According to r²SCAN, AlZnON (Pca2_1) has a density of states effective mass for electrons of 0.31 m_e, an effective conduction band density of states (300 K) of 4.3e+18 per cm³, an energy of the next conduction band above the lowest one of 3.60 eV, an effective mass (holes) of 1.4 m_e, a hole density-of-states effective mass of 2.5 m_e and a N_v at 300 K of 9.8e+19 per cm³. At the HSE level, Y4ZnTe3 (Cmmm) shows a calculated E_gap with SO coupling of 0.00 eV. At the r²SCAN+rVV10 level, Ba2MgSe3 (Pnma) (at 600 K) shows a grain-interior phonon thermal conductivity parallel to a at 100 nm grain size of 0.75 W/(m·K), an intragrain lattice thermal conductivity along b for a grain size of 100 nm of 1.1 W/(m·K) and a single-grain lattice thermal conductivity κ_l (c axis, 100 nm grain) of 0.59 W/(m·K). According to r²SCAN+rVV10, C10H10F6O (P-1) has a ΔE_f of -0.62 eV per atom. At the r²SCAN level, NiPt9Ga2 (P4/mmm) shows a calculated density of 18.3 g cm⁻³. According to r²SCAN shifted to the HSE06 gap, BaPuP2O8 (C2/m) has a refractive index extrapolated to infinite wavelength of 1.71, an ε_∞ of 2.94, a refractive index at a wavelength of 589 nm of 1.74, an optical anisotropy Δn in the long-wavelength limit of 0.058, a birefringence (λ = 589 nm) of 0.061 and an Abbe value of 37. At the HSE level, K3Mo2O6F3 (P63/mmc) shows a calculated lowest direct bandgap of 5.35 eV and a calculated E_gap with SO coupling of 5.34 eV. At the r²SCAN level, T′-phase praseodymium cuprate (calculated at 300 K) shows a κ_ph ∥ a of 8.9 W/(m·K), a b-axis lattice thermal conductivity of 8.9 W/(m·K) and a κ_lat (c axis) of 4.3 W/(m·K). According to r²SCAN, MnPb (P213) has a mean atomic volume of 22.4 Å^3/atom. At the GGA-PBEsol level, Fe2Sr2OSe2F2 (I4/mmm) (at 12 GPa) (remark: without LO-TO splitting) shows a highest-frequency Γ mode without LO–TO splitting of 527 1/cm. According to DFT-LDA, AlMo4Ti (C2/m) (under uniaxial strain of -0.75% in the [001] direction) has a near-Fermi-level density of states (DOS, window half-width ≈ 0.2 eV) of 0.817 states/eV per atom. According to GGA-PBEsol, the (010) AlGa2Ru3 surface (Cmmm) (film thickness 12.7 Å) has a near-Fermi-level density of states (DOS, window half-width ≈ 0.2 eV) of 1.015 states/eV per atom. According to r²SCAN+rVV10, ThSrNa2Te4 (P2/m) has a mean net atomic charge of Na from Bader analysis of 0.86 e, a mean net atomic charge of Sr from Bader analysis of 1.46 e, a mean net atomic charge of Th from Bader analysis of 2.08 e and a mean net atomic charge of Te from Bader analysis of -1.31 e. At the r²SCAN+rVV10 level, TiIr3 (110) on top of GST (0001) shows a minimum atom–atom distance between film and substrate of 2.64 Å and an interface dipole potential of 0.58 eV. At the r²SCAN level, ZnPt2Cr (I4/mmm) shows a bulk modulus K of 196 GPa. According to r²SCAN with HSE06 band edges, Cl replacing O in BaMoO6Se (P2_1/c) (4e site at (0.49, 0.15, 0.33), most favorable growth conditions for the defect) (remark: further charges may be stable) has an energy of defect formation with the Fermi level at the gap centre of 1.40 eV.